| formula | space group | method | ρ_calc [g/cm3] | E_hull (compound itself excluded from the hull) [meV per atom] | atomisation energy per atom [eV atom⁻¹] |
|---|---|---|---|---|---|
| rhombohedral KCON | R-3c | r²SCAN | 2.38 | -53 | 5.16 |